r²SCAN+rVV10 predicts that C7H5MgNO5 (P2_1/c) has a unit cell volume of 730.4 Å³ and a number of atoms in the cell of 76.

r²SCAN+U gives Gd2CuCoO6 (R-3) a unit cell volume (hexagonal axes) of 321.3 Å³, a number of formula units Z of 3 and a volume per atom of 10.71 Å³.